Computed values

SrBa2YTe4 (strontium barium yttrium telluride) in P2/m, No. 10, on the lattice of SrCa2YTe4
functional: MACE-MPA-0 (machine-learned potential)
bulk modulus: 68 GPa